## ordered NiTe0.25S0.75 in No. 6, ε = +1.5% along [100], all other strain components zero
r2SCAN+rVV10 results
lowest zone-center optical phonon frequency (negative if imaginary): 73.58 cm^-1

## Ca2GeS4 in No. 62
r2SCAN+rVV10 results
effective mass of electrons along the crystallographic b axis: 0.69 m₀
electron effective mass along c: 0.94 m₀
m_e* along a: 5.4 m₀

## ordered ScTe0.5Se0.5 in No. 166
r2SCAN+D3(BJ) results
average DOS within approximately ±0.2 eV of the Fermi level: 0.560 states/eV per atom
Fermi velocity averaged over the Fermi surface: 3.291 10⁵ m/s

## Sc6Sb5Te in No. 12
r2SCAN+rVV10 results
plasma frequency: 3.07 eV
Fermi-surface rms average of v_F: 6.24 ×10⁵ m/s
λ × ρ_0: 33.3 ×10⁻¹⁶ Ω m²
min. plasma freq.: 3.02 eV
maximum plasma frequency: 3.14 eV
product of resistivity and electron mean free path along the most favourable axis: 31.1 ×10⁻¹⁶ Ω m²

## C17H15NO5 in No. 2
r2SCAN+rVV10 results
number of electrons in occupied 2p states per N atom: 1.9
centroid of the occupied N 2p PDOS (E_VBM = 0): -7.65 eV

## Cu(O2)F2 in C2/m
r2SCAN+rVV10 results
C11: 38.2 GPa
C12: 19.0 GPa
C13: 17.0 GPa
C22: 126 GPa
C23: 8.9 GPa
C33: 17.7 GPa

## BaZrO3 in No. 140, biaxial ε_∥ = -3%, (001) plane
HSE06+BSE results
RI at 589 nm (incl. excitons): 2.237

## Cs3Pr2PmSe6 in No. 12
r2SCAN+rVV10 results
electron effective mass m_n* (density of states): 1.2 m₀
conduction band effective density of states N_c at 300 K: 3.4e+19 cm^-3
energy separation between the two lowest conduction bands: 0.46 eV
effective hole mass: 0.84 m₀
hole density-of-states effective mass: 1.5 m₀
N_V (300 K): 4.8e+19 cm^-3

## junction between AlP1−xSbx (x = 0.125) and Ge1−xSnx (x = 0.125) grown on Ge(110)
HSE06+SOC results
E_v(AlP0.875Sb0.125) - E_v(Ge0.875Sn0.125): -1.469 eV
theoretical bandgap of AlP0.875Sb0.125: 1.684 eV
theoretical bandgap of Ge0.875Sn0.125: 0.266 eV

## C12H8BrFO in No. 9
r2SCAN+rVV10 results
electron effective mass m*: 4.40 m₀

## Au4In3Sn in I4/mmm
r2SCAN results
reflectance at 450 nm: 86 %
reflectance at 550 nm: 85 %
reflectance at 633 nm: 82 %
reflectance at 650 nm: 82 %

## C11H4Cl2F3N5O3S4 in No. 2
r2SCAN+rVV10 results
theoretical smallest direct gap: 0.89 eV

## C10H4ClMnO4S in No. 2
r2SCAN+rVV10 results
V_zz at the Mn nucleus: -4.08 ×10²¹ V/m²
EFG asymmetry parameter η at the Mn site: 0.18
absolute value of the nuclear quadrupole coupling constant of manganese: 32.5 MHz
highest zero-field quadrupole resonance frequency of the Mn nuclei: 9.69 MHz
V_zz at the S nucleus: 15.4 ×10²¹ V/m²
EFG asymmetry parameter η at the S site: 0.77

## Hg2GeSe4 in No. 82, gap: own, wavelength: 589, thickness: 500
r2SCAN with independent particles and r2SCANh's gap results
polarization anisotropy of the absorption onset: 0.08 eV
absorption coefficient at 589 nm: 6.14 per μm
maximum theoretical power conversion efficiency (PCE) of a solar absorber layer 500 nm thick: 31.5 %
ε_∞ (IPA): 8.57

## In2AlCrO6 in R3, at 600 K
r2SCAN+U results
ω at 50% κ_ph accumulation (100 nm grains): 86 cm^-1
ω at 90% κ_ph accumulation (100 nm grains): 247 cm^-1

## α-CsPbCl3
HSE06 results
high-frequency dielectric constant: 3.52
refractive index n: 1.88
linear birefringence: 0.000
below-gap reflectance: 0.093
optical polarizability: 19.4 Å³ per formula unit